Calculations on alpha-AlAsO4 (for T = 600 K) with r2SCAN meta-GGA yield an upper cut-off frequency enclosing 50% of the integrated spectral thermal conductivity κ(ω) of 54 cm⁻¹ and an upper cut-off frequency enclosing 90% of the integrated spectral thermal conductivity κ(ω) of 231 cm⁻¹. With r2SCAN meta-GGA, we obtain for CuMnVS4 in Imma (for T = 300 K) an upper cut-off frequency enclosing 50% of the integrated spectral thermal conductivity κ(ω) of 45 cm⁻¹ and an upper cut-off frequency enclosing 90% of the integrated spectral thermal conductivity κ(ω) of 111 cm⁻¹. With r2SCAN+U, we obtain for SrNiCoF6 in P-31c (at 300 K) an upper cut-off frequency enclosing 50% of the integrated spectral thermal conductivity κ(ω) of 54 cm⁻¹ and an upper cut-off frequency enclosing 90% of the integrated spectral thermal conductivity κ(ω) of 129 cm⁻¹. Calculations on AgHg2GaS4 in I-42m (at 300 K) with r2SCAN meta-GGA yield an upper cut-off frequency enclosing 50% of the integrated spectral thermal conductivity κ(ω) of 29 cm⁻¹ and an upper cut-off frequency enclosing 90% of the integrated spectral thermal conductivity κ(ω) of 216 cm⁻¹. With r2SCAN meta-GGA, we obtain for kyanite (Al2SiO5) in P-1 (for T = 600 K) an upper cut-off frequency enclosing 50% of the integrated spectral thermal conductivity κ(ω) of 121 cm⁻¹ and an upper cut-off frequency enclosing 90% of the integrated spectral thermal conductivity κ(ω) of 271 cm⁻¹. Calculations on Cu2SiSeS2 in Imm2 (for T = 600 K) with r2SCAN meta-GGA yield an upper cut-off frequency enclosing 50% of the integrated spectral thermal conductivity κ(ω) of 34 cm⁻¹ and an upper cut-off frequency enclosing 90% of the integrated spectral thermal conductivity κ(ω) of 115 cm⁻¹. With r2SCAN meta-GGA, we obtain for BaMg5As4 in P-3m1 (for T = 300 K) an upper cut-off frequency enclosing 50% of the integrated spectral thermal conductivity κ(ω) of 67 cm⁻¹ and an upper cut-off frequency enclosing 90% of the integrated spectral thermal conductivity κ(ω) of 156 cm⁻¹. Calculations on Ti2Ni2GaSb in I-42d (for T = 600 K) with r2SCAN meta-GGA yield an upper cut-off frequency enclosing 50% of the integrated spectral thermal conductivity κ(ω) of 75 cm⁻¹ and an upper cut-off frequency enclosing 90% of the integrated spectral thermal conductivity κ(ω) of 146 cm⁻¹. Calculations on L12 TiPd3 (for T = 600 K) with r2SCAN meta-GGA yield an upper cut-off frequency enclosing 50% of the integrated spectral thermal conductivity κ(ω) of 99 cm⁻¹ and an upper cut-off frequency enclosing 90% of the integrated spectral thermal conductivity κ(ω) of 170 cm⁻¹. Calculations on AgCuPO4 in I-4 (for T = 300 K) with r2SCAN meta-GGA yield an upper cut-off frequency enclosing 50% of the integrated spectral thermal conductivity κ(ω) of 46 cm⁻¹ and an upper cut-off frequency enclosing 90% of the integrated spectral thermal conductivity κ(ω) of 179 cm⁻¹. Calculations on KSi in P-43n (for T = 300 K) with r2SCAN meta-GGA yield an upper cut-off frequency enclosing 50% of the integrated spectral thermal conductivity κ(ω) of 27 cm⁻¹ and an upper cut-off frequency enclosing 90% of the integrated spectral thermal conductivity κ(ω) of 58 cm⁻¹. Calculations on Tl6TeO12 in R-3 (for T = 300 K) with r2SCAN meta-GGA yield an upper cut-off frequency enclosing 50% of the integrated spectral thermal conductivity κ(ω) of 36 cm⁻¹ and an upper cut-off frequency enclosing 90% of the integrated spectral thermal conductivity κ(ω) of 136 cm⁻¹. With r2SCAN+rVV10, we obtain for MgTe in R-3m (for T = 600 K) an upper cut-off frequency enclosing 50% of the integrated spectral thermal conductivity κ(ω) of 33 cm⁻¹ and an upper cut-off frequency enclosing 90% of the integrated spectral thermal conductivity κ(ω) of 75 cm⁻¹. With r2SCAN meta-GGA, we obtain for Cd2B2O5 in P-1 (for T = 300 K) an upper cut-off frequency enclosing 50% of the integrated spectral thermal conductivity κ(ω) of 45 cm⁻¹ and an upper cut-off frequency enclosing 90% of the integrated spectral thermal conductivity κ(ω) of 149 cm⁻¹. With r2SCAN meta-GGA, we obtain for Ca2RuSbO6 in P2_1/c (for T = 600 K) an upper cut-off frequency enclosing 50% of the integrated spectral thermal conductivity κ(ω) of 80 cm⁻¹ and an upper cut-off frequency enclosing 90% of the integrated spectral thermal conductivity κ(ω) of 227 cm⁻¹. With r2SCAN meta-GGA, we obtain for CaIr(BO3)2 in R-3 (for T = 300 K) an upper cut-off frequency enclosing 50% of the integrated spectral thermal conductivity κ(ω) of 77 cm⁻¹ and an upper cut-off frequency enclosing 90% of the integrated spectral thermal conductivity κ(ω) of 180 cm⁻¹. Calculations on Ca2VO3 in Immm (at 600 K) with r2SCAN+U yield an upper cut-off frequency enclosing 50% of the integrated spectral thermal conductivity κ(ω) of 91 cm⁻¹ and an upper cut-off frequency enclosing 90% of the integrated spectral thermal conductivity κ(ω) of 249 cm⁻¹. With r2SCAN+U, we obtain for DyCoO3 in Pnma (at 300 K) an upper cut-off frequency enclosing 50% of the integrated spectral thermal conductivity κ(ω) of 70 cm⁻¹ and an upper cut-off frequency enclosing 90% of the integrated spectral thermal conductivity κ(ω) of 248 cm⁻¹. Calculations on BaYCuCoO5 in P4mm (for T = 600 K) with r2SCAN+U yield an upper cut-off frequency enclosing 50% of the integrated spectral thermal conductivity κ(ω) of 69 cm⁻¹ and an upper cut-off frequency enclosing 90% of the integrated spectral thermal conductivity κ(ω) of 371 cm⁻¹. Calculations on BiTeSe in C2/m (for T = 600 K) with r2SCAN+rVV10 yield an upper cut-off frequency enclosing 50% of the integrated spectral thermal conductivity κ(ω) of 25 cm⁻¹ and an upper cut-off frequency enclosing 90% of the integrated spectral thermal conductivity κ(ω) of 61 cm⁻¹. With r2SCAN+rVV10, we obtain for WO2F2 in Cmcm (for T = 300 K) an upper cut-off frequency enclosing 50% of the integrated spectral thermal conductivity κ(ω) of 97 cm⁻¹ and an upper cut-off frequency enclosing 90% of the integrated spectral thermal conductivity κ(ω) of 366 cm⁻¹. Calculations on LaBN2 in P-1 (for T = 300 K) with r2SCAN meta-GGA yield an upper cut-off frequency enclosing 50% of the integrated spectral thermal conductivity κ(ω) of 55 cm⁻¹ and an upper cut-off frequency enclosing 90% of the integrated spectral thermal conductivity κ(ω) of 169 cm⁻¹. With r2SCAN meta-GGA, we obtain for Sr3Ge2O7 in I4/mmm (at 600 K) an upper cut-off frequency enclosing 50% of the integrated spectral thermal conductivity κ(ω) of 79 cm⁻¹ and an upper cut-off frequency enclosing 90% of the integrated spectral thermal conductivity κ(ω) of 348 cm⁻¹. With r2SCAN+U, we obtain for CaMg14CoO16 in P4/mmm (at 300 K) an upper cut-off frequency enclosing 50% of the integrated spectral thermal conductivity κ(ω) of 89 cm⁻¹ and an upper cut-off frequency enclosing 90% of the integrated spectral thermal conductivity κ(ω) of 254 cm⁻¹. Calculations on Tl4Ce3YS8 in R-3m (for T = 300 K) with r2SCAN+rVV10 yield an upper cut-off frequency enclosing 50% of the integrated spectral thermal conductivity κ(ω) of 47 cm⁻¹ and an upper cut-off frequency enclosing 90% of the integrated spectral thermal conductivity κ(ω) of 142 cm⁻¹. With r2SCAN meta-GGA, we obtain for apatite-type Sr5V3O12Br (for T = 300 K) an upper cut-off frequency enclosing 90% of the integrated spectral thermal conductivity κ(ω) of 175 cm⁻¹. With r2SCAN+U+rVV10, we obtain for W6PCl17 in C2 (for T = 300 K) an upper cut-off frequency enclosing 50% of the integrated spectral thermal conductivity κ(ω) of 20 cm⁻¹ and an upper cut-off frequency enclosing 90% of the integrated spectral thermal conductivity κ(ω) of 47 cm⁻¹. With r2SCAN meta-GGA, we obtain for CaIn2P2 in P6_3/mmc (for T = 600 K) an upper cut-off frequency enclosing 50% of the integrated spectral thermal conductivity κ(ω) of 44 cm⁻¹ and an upper cut-off frequency enclosing 90% of the integrated spectral thermal conductivity κ(ω) of 117 cm⁻¹. Calculations on CoInTiS3 in P2_1/m (for T = 300 K) with r2SCAN+rVV10 yield an upper cut-off frequency enclosing 50% of the integrated spectral thermal conductivity κ(ω) of 76 cm⁻¹ and an upper cut-off frequency enclosing 90% of the integrated spectral thermal conductivity κ(ω) of 226 cm⁻¹. Calculations on Ca2CdSb2 in Pnma (for T = 300 K) with r2SCAN+rVV10 yield an upper cut-off frequency enclosing 50% of the integrated spectral thermal conductivity κ(ω) of 36 cm⁻¹ and an upper cut-off frequency enclosing 90% of the integrated spectral thermal conductivity κ(ω) of 173 cm⁻¹. Calculations on YIn(PO4)2 in I-4m2 (for T = 600 K) with r2SCAN meta-GGA yield an upper cut-off frequency enclosing 50% of the integrated spectral thermal conductivity κ(ω) of 84 cm⁻¹ and an upper cut-off frequency enclosing 90% of the integrated spectral thermal conductivity κ(ω) of 268 cm⁻¹. Calculations on La3Cu3Sb4 in I-43d (for T = 600 K) with r2SCAN meta-GGA yield an upper cut-off frequency enclosing 50% of the integrated spectral thermal conductivity κ(ω) of 49 cm⁻¹ and an upper cut-off frequency enclosing 90% of the integrated spectral thermal conductivity κ(ω) of 115 cm⁻¹.